First-principles data

V2MoN3 (space group R32) was studied in TPSS, where its conventional cell volume (hexagonal axes, Z = 3) equals 164.5 Å³.
BaCuTeF (space group P4/nmm) was studied in optB86b-vdW, where its conventional cell volume (Z = 2) equals 180.6 Å³.
Within HSE06, CdNbIr₂ (space group P4/mmm, #123) is found to have a conventional cell volume of 65.35 Å³ and a number of atoms in the cell of 4.
RbVP₂O₈ (space group C2/m, #12) was studied in AM05, where its conventional cell volume equals 355.6 Å³, its number of atoms in the cell equals 24 and its volume per atom equals 14.82 Å³.
Pt₂Ag (space group P3̄m1, #164) was studied in r²SCAN+SOC, where its conventional cell volume (Z = 1) equals 47.27 Å³.
Within r2SCAN, YLu₂Cd₃ (space group P3̄m1, #164) is found to have a conventional cell volume (6 atoms) of 149.3 Å³.
Within r2SCAN, Ag₄TeSe₃S₂ (space group Cm, #8) is found to have a conventional cell volume (20 atoms) of 418.3 Å³.
Ta2Si (space group I4/mcm) was studied in PBEsol, where its conventional cell volume (12 atoms) equals 190.0 Å³.
Within SevenNet-0 (machine-learned potential), NaBeSb (space group P4/nmm) is found to have a conventional cell volume of 132.9 Å³ and a number of formula units Z of 2.
Within PBEsol, InGaAlP₃ (space group P3m1, #156) is found to have a conventional cell volume of 131.5 Å³ and a number of formula units Z of 1.
AlPb₂VO₆ (space group Amm2, #38) was studied in LDA, where its conventional cell volume equals 223.9 Å³, its number of atoms in the cell equals 20 and its volume per atom equals 11.19 Å³.
Within r2SCAN, Li₂In₃Si₂As (space group Imm2, #44) is found to have a conventional cell volume (16 atoms) of 358.4 Å³.